Calculated properties

YAlB2N4 in No. 6 was studied in GGA-PBE, where its unit cell volume (8 atoms) equals 84.75 Å³.